First-principles data

PET-MAD-S 1.6 (machine-learned potential) predicts that Al5P2AsSb2 in I-4m2 has a volume of the conventional unit cell of 487.2 Å³ and a number of atoms in the cell of 20.

r2SCAN predicts that chalcopyrite silver aluminum diselenide has a cell volume V (Z = 4) of 393.1 Å³.

MACE-MPA-0 (machine-learned potential) gives YRh2GaGe in P4/nmm, no. 129 a conventional cell volume of 179.3 Å³ and a number of formula units Z of 2.

r2SCAN predicts that CsCuSO4 in F-43m has a unit-cell volume of 526.7 Å³ and a number of formula units Z of 4.

SevenNet-l3i5+D3(BJ) (machine-learned potential) predicts that tetragonal calcium titanium oxide perovskite has a cell volume of 225.0 Å³, a number of atoms in the cell of 20 and a volume per atom of 11.25 Å³.

PBE gives EuBaHfTiO6 in F-43m, no. 216 a conventional cell volume (Z = 4) of 538.4 Å³.

PET-MAD-S 1.6+D3(BJ) (machine-learned potential) predicts that TiSnPtS6 in P3m1, no. 156 has a unit cell volume of 181.1 Å³ and a number of formula units Z of 1.

MACE-MPA-0 (machine-learned potential) predicts that fluorite-type cobalt disilicide has a volume of the unit cell of 155.6 Å³, a number of formula units Z of 4 and a volume per atom of 12.97 Å³.

r2SCAN predicts that Cu2Al2SSe3 in P1, no. 1 has a unit cell volume of 331.7 Å³, a number of formula units Z of 2 and a volume per atom of 20.73 Å³.

HSE06+D3(BJ) gives InGaSe2I2 in P1, no. 1 a volume of the conventional unit cell of 187.3 Å³ and a number of formula units Z of 1.

HSE06 predicts that BaMg2Se3 in Immm has a unit cell volume of 316.8 Å³, a number of atoms in the cell of 12 and a volume per atom of 26.40 Å³.

PBEsol gives RbInS2 in R-3m, no. 166 a conventional cell volume (hexagonal axes) of 297.7 Å³ and a number of formula units Z of 3.